Computed values

r²SCAN+rVV10 run on tetragonal thallium neptunium oxide Tl4NpO5 (space group I4/m) (remark: without scattering by spins) finished: lattice thermal conductivity along a at 300 K by the Boltzmann equation in r2SCAN = 1.07 W/(m K), lattice thermal conductivity along b at 300 K by the Boltzmann equation in r2SCAN = 1.07 W/(m K), lattice thermal conductivity along c at 300 K by the Boltzmann equation in r2SCAN = 1.87 W/(m K), mean lattice thermal conductivity with one isotope of each element at 300 K by the Boltzmann equation in r2SCAN = 1.34 W/(m K), lattice thermal conductivity in its best direction at 300 K by the Boltzmann equation in r2SCAN = 1.87 W/(m K)